Calculated properties

Zr2Au3Al4 (Cmce), neutral Zr vacancy, Zr-rich
functional: r2SCAN meta-GGA
formation energy: 3.11 eV

TlGaSrS₄ (P4/nbm)
functional: rMS-RPBEl
hole mass (harmonic mean over directions): 1.186 m_e